DFT results

Calculations on Mg2AgN (Cmcm) with r²SCAN yield a permittivity at 633 nm (ε1) of 1.5 and a permittivity at 633 nm (ε2) of 13. With r²SCAN, we obtain for Mn2Ga2Si (P-3m1, No. 164) a permittivity at 633 nm (ε1) of 2.0 and a permittivity at 633 nm (ε2) of 18.